DFT results

inverse perovskite lithium barium fluoride | r²SCAN | unit-cell volume: 63.15 Å³ | number of atoms in the cell: 5